Calculated properties

## cubic Rb3AuO(110)/rhombohedral KNdTe2(10-14) heterostructure
r2SCAN+rVV10 with HSE06 band edges results
remark: 4f levels left out
valence offset (film less substrate): 0.42 eV
conduction offset (film less substrate): -0.19 eV

## Cr2MgO5 (space group Cmcm)
DFT-r2SCAN results
density of states within about 0.4 eV of the Fermi level: 0.265 states/eV per atom
spin polarisation near the Fermi level: 100 %

## BaSbAsO6 (space group P312)
DFT-r2SCAN results
remark: signs depend on the cell's orientation
ions' part of the Pockels coefficient (r22): -0.16 pm/V
ions' part of the Pockels coefficient (r41): 0.01 pm/V

## Ta3Nb3Ir2 (space group Pmm2)
DFT-r2SCAN results
volume: 17.0 Å³/atom